DFT results

compound; space group; system; method; remark; result
CsCN7; P212121; (001) surface, ending in N over N, from the bulk band edges; HSE06 hybrid DFT; -; surface electron affinity 2.30 eV
CaAg6Cl8; P-3; -; r2SCAN+rVV10; -; "energy above hull 51 meV/atom; cohesive energy 3.16 eV/atom; density 4.78 g/cm³"
C18H8N4O2; C2/m; at 2 GPa; vdW-DF3-opt2; -; hole mass (harmonic mean over directions) 1.664 m_e
Ag2Mg5Ca; Immm; -; r2SCAN meta-GGA; -; bulk modulus 42 GPa
Nb4Zr2C3Sb3; C2/c; -; r2SCAN meta-GGA; -; "mean Bader basin volume (Zr) 13.1 Å³; mean Bader basin volume (Nb) 13.9 Å³; mean Bader basin volume (C) 13.1 Å³; mean Bader basin volume (Sb) 26.2 Å³"
ZnCuLa2As2O2; P-4m2; -; r2SCAN meta-GGA; -; "unscreened plasma energy of free electrons 2.63 eV; least unscreened plasma energy over polarisations 1.11 eV; lowest plasmon 1.37 eV; width of clear window above plasmon 0.94 eV; sunlight absorbed by an opaque piece 67 %; daylight through a 10 nm film 74 %"
CoInO4; P21/c; on the lattice of IrInO4; SevenNet-l3i5 (machine-learned potential); without LO-TO splitting; top optical phonon 581 cm-1
C10H8O4; C2/c; -; r2SCAN+rVV10; -; "mean Bader charge (C) 0.30 e; mean Bader charge (H) 0.24 e; mean Bader charge (O) -1.24 e"
Sc2AlN3; Cmcm; -; HISS+SOC; -; "theoretical smallest direct gap 2.303 eV; hole mass (harmonic mean over directions) 0.400 m_e"
Ge-I; -; Zn interstitial (Zn(i)), in the growth that favours it most; r2SCAN with HSE06 band edges; -; "formation energy with Fermi level at valence band top (charge +1) 2.46 eV; formation energy with Fermi level at valence band top (charge 0) 2.69 eV; formation energy with Fermi level at valence band top (charge -1) 4.11 eV"
brownmillerite-type Al2Ca2O5; -; -; HSE06 hybrid DFT; -; theoretical least direct gap 5.33 eV
Cu2CdSiTe2Se2; Fmm2; (113) surface; r2SCAN meta-GGA; -; surface energy 0.37 J/m2